Computed values

Q: What does r²SCAN give for Ca$_{2}$AgSbS$_{4}$ (Fmm2)?
A: The m$_{e}$*[100] is 0.32 m_e, the electron m* (∥ c) is 0.35 m_e and the b-axis electron effective mass is 5.0 m_e.

Q: What does r2SCAN+U give for Na$_{3}$UO$_{4}$ (I4/mmm)?
A: The electron mass m* in the basal (ab) plane is 3.0 m_e.

Q: What does r²SCAN give for Pa(SO$_{4}$)$_{2}$F (P$\bar{3}$m1)?
A: The electron mass m* in the basal (ab) plane is 7.2 m_e and the electron m* (∥ c) is 3.4 m_e.

Q: What does r2SCAN+rVV10 give for Cs$_{2}$SrH$_{2}$Cl$_{2}$ (I4/mmm)?
A: The electron mass m* in the basal (ab) plane is 0.92 m_e and the electron m* (∥ c) is 23 m_e.

Task: estimate the r²SCAN result for Pb10O4(BO3)3I3 (Cc).
Answer: effective electron mass at 13° to the a* axis 0.67 m_e and effective mass of electrons in the plane perpendicular to that direction 0.45 m_e

Q: What does r2SCAN+rVV10 give for TlI$_{3}$ (thallous triiodide) (Pnma)?
A: The electron m* (∥ c) is 0.85 m_e, the m$_{e}$*[100] is 0.88 m_e and the b-axis electron effective mass is 2.1 m_e.

Q: What does r2SCAN+rVV10 give for Sn$_{3}$I$_{4}$Br$_{2}$ (P$\bar{3}$m1)?
A: The electron mass m* in the basal (ab) plane is 0.31 m_e and the electron m* (∥ c) is 31 m_e.

Q: What does r2SCAN+rVV10 give for CsScP$_{2}$SeS$_{6}$ (C2)?
A: The effective mass of electrons normal to the (100) plane is 0.55 m_e, the b-axis electron effective mass is 0.74 m_e and the electron m* (∥ c) is 9.4 m_e.

Task: estimate the r²SCAN result for Li$_{3}$Cu$_{3}$Ta$_{2}$S$_{8}$ (I222).
Answer: b-axis electron effective mass 1.7 m_e, m$_{e}$*[100] 2.8 m_e and electron m* (∥ c) 7.8 m_e

Q: What does r2SCAN+rVV10 give for KC4O3SF9 (P-1)?
A: The effective mass m$_{n}$* for electrons 19° away from [1$\bar{1}$0] is 1.9 m_e, the m$_{e}$* at 22° from a is 2.5 m_e and the electron effective mass at 5° from the normal to the ab plane is 6.0 m_e.

Task: estimate the r2SCAN+U+rVV10 result for FePtCl6 (C2/c).
Answer: effective mass m$_{n}$* for electrons 8° away from [10$\bar{1}$] 3.5 m_e, b-axis electron effective mass 6.1 m_e and effective electron mass at 21° to the a* axis 9.9 m_e

Task: estimate the r2SCAN+rVV10 result for Rb$_{2}$Cd$_{5}$As$_{4}$ (Cmcm).
Answer: m$_{e}$*[100] 0.033 m_e, b-axis electron effective mass 0.039 m_e and electron m* (∥ c) 0.048 m_e